Computed values

W9C (No. 1) by r2SCAN -> cell volume V 1191 Å³, number of formula units Z 8, volume per atom 14.89 Å³
V3P (No. 223) by r2SCAN+SOC -> cell volume V (Z = 2) 97.26 Å³